When tetragonal Hf8AgZn3 (P4/mmm, tetragonal) is calculated with r2SCAN, the E_above_hull is 0.0 meV per atom, the cohesion energy is 5.03 eV/atom, the density of states at the Fermi level is 0.60 per eV per atom, the unenhanced Sommerfeld coefficient γ is 16.8 mJ/(mol K²), the calculated density is 12.13 g/cc and the formation energy E_f calculated with spin–orbit coupling (SOC) is -0.179 eV/atom. We ran r2SCAN on BaAl3 (Pmma) and found that its E_above_hull is 50 meV per atom, its cohesion energy is 3.44 eV/atom, its density of states at the Fermi level is 0.29 per eV per atom, its unenhanced Sommerfeld coefficient γ is 2.80 mJ/(mol K²) and its calculated density is 3.54 g/cc. We ran r2SCAN on hexagonal Sc3AgAl3Sn2 (P-62m, hexagonal) and found that its E_above_hull is 68 meV per atom, its cohesion energy is 4.05 eV/atom, its density of states at the Fermi level is 0.46 per eV per atom, its unenhanced Sommerfeld coefficient γ is 9.72 mJ/(mol K²), its calculated density is 5.15 g/cc and its formation energy E_f calculated with spin–orbit coupling (SOC) is -0.469 eV/atom. When monoclinic Cu3SnO4 (Cm, monoclinic) is calculated with r2SCAN, the E_above_hull is 270 meV per atom, the cohesion energy is 4.10 eV/atom, the density of states at the Fermi level is 0.24 per eV per atom, the unenhanced Sommerfeld coefficient γ is 4.56 mJ/(mol K²), the calculated density is 6.13 g/cc and the formation energy E_f calculated with spin–orbit coupling (SOC) is -0.814 eV/atom. When tetragonal Ni9InGe2 (P4/mmm, tetragonal) is calculated with r2SCAN, the E_above_hull is 29 meV per atom, the cohesion energy is 4.51 eV/atom, the density of states at the Fermi level is 0.69 per eV per atom, the unenhanced Sommerfeld coefficient γ is 19.6 mJ/(mol K²) and the calculated density is 9.44 g/cc. We ran r2SCAN on cubic Ca3Pd20Si6 (Fm-3m, cubic) and found that its E_above_hull is 0.0 meV per atom, its cohesion energy is 4.76 eV/atom, its density of states at the Fermi level is 0.37 per eV per atom, its unenhanced Sommerfeld coefficient γ is 24.9 mJ/(mol K²) and its calculated density is 8.79 g/cc. When rhombohedral Ba3Au2 (R-3m, rhombohedral) is calculated with r2SCAN+rVV10, the E_above_hull is 42 meV per atom, the cohesion energy is 3.45 eV/atom, the density of states at the Fermi level is 0.40 per eV per atom, the unenhanced Sommerfeld coefficient γ is 4.70 mJ/(mol K²), the calculated density is 6.21 g/cc and the formation energy E_f calculated with spin–orbit coupling (SOC) is -0.577 eV/atom. When tetragonal Ba2SrZn (P4/mmm, tetragonal) is calculated with r2SCAN, the E_above_hull is 9 meV per atom, the cohesion energy is 1.94 eV/atom, the density of states at the Fermi level is 0.87 per eV per atom, the unenhanced Sommerfeld coefficient γ is 8.20 mJ/(mol K²) and the calculated density is 3.75 g/cc.